Calculated properties

CdCoOS (space group P4/nmm, no. 129) / v2-sregTM (remark: another spin order may be lower) / total magnetic moment per formula unit: 2.28 μB
Ga2GeTe4 (space group I-4) / r2SCAN+rVV10 / total magnetic moment per formula unit: 0.00 μB
hexagonal ZnIn2S4 (space group P3m1, no. 156) / r²SCAN / total magnetic moment per formula unit: 0.00 μB
Sn2O3 (space group C2/m, no. 12) / GGA-PBE / total magnetic moment per formula unit: 0.00 μB
Sm2MgSe4 (space group Fd-3m, no. 227) / r²SCAN (remark: 4f moments left out) / total magnetic moment per formula unit: 0.00 μB
Pt2CrTiO6 (space group Cmmm) / r2SCAN+U / total magnetic moment per formula unit: 2.17 μB
Fe2AgIn3 (space group P4/mmm, no. 123) / LDA (VWN) (remark: another spin order may be lower) / total magnetic moment per formula unit: 3.83 μB
Y2MnO2I4 (space group P-4m2) / r2SCAN+rVV10 / total magnetic moment per formula unit: 0.00 μB
LiInO2 (space group I-42d, no. 122) / GGA-PBE / total magnetic moment per formula unit: 0.00 μB
BaTmCuS3 (space group P2_1/m, no. 11) / r²SCAN (remark: 4f moments left out) / total magnetic moment per formula unit: 0.00 μB
AgNbO4 (space group Immm, no. 71) / r²SCAN / total magnetic moment per formula unit: 0.00 μB
YRu (space group Pm-3m, no. 221) / GGA-PBE / total magnetic moment per formula unit: 0.00 μB
α-MnMoO4-type CrVO4 (space group C2/m) / GGA-PBEsol (remark: other calculations of this phase find no net moment) / total magnetic moment per formula unit: 3.00 μB
GaAl2N3 (space group Imm2) / r²SCAN / total magnetic moment per formula unit: 0.00 μB
V3O4 (space group Fd-3m, no. 227) / MS2 (remark: other calculations of this phase find no net moment) / total magnetic moment per formula unit: 7.0 μB
NiAs-type MnSb (space group P63/mmc) / r²SCAN / total magnetic moment per formula unit: 3.7 μB
BaIrO3 (space group Pm-3m) / MS2 / total magnetic moment per formula unit: 0.00 μB
BaThZn2Si2 (space group P-3m1, no. 164) / r²SCAN / total magnetic moment per formula unit: 0.00 μB
Eu4Hf13N21 (space group P3, no. 143) / r²SCAN (remark: the magnetic order is undecided) / total magnetic moment per formula unit: 25.00 μB
Fe2(SeO3)3 (space group P6_3/m, no. 176) / r2SCAN+U / total magnetic moment per formula unit: 0.00 μB
Ti6Ga2N (space group P4/mmm) / r²SCAN / total magnetic moment per formula unit: 0.00 μB
Cd2Nb2O7 (space group Fd-3m, no. 227) / HSE / total magnetic moment per formula unit: 0.00 μB
Ni5B (space group Cmcm) / r²SCAN / total magnetic moment per formula unit: 0.00 μB
Fe5Pd (space group Cmmm, no. 65) / r²SCAN / total magnetic moment per formula unit: 14.57 μB